Simulation summary

r2SCAN+rVV10 run on rhombohedral SrMg3I8 [R-3m] finished: energy above hull = 36 meV/atom, cohesive energy = 2.95 eV/atom, density = 4.36 g/cm³, formation energy with spin-orbit coupling = -1.348 eV/atom
r2SCAN+rVV10 run on monoclinic stannous monofluorophosphate [P21/c] finished: elastic constant (C44) = 26.2 GPa, elastic constant (C55) = 27.9 GPa, elastic constant (C66) = 22.8 GPa, elastic constant (C15) = 13.9 GPa, elastic constant (C25) = 4.8 GPa, elastic constant (C35) = 11.7 GPa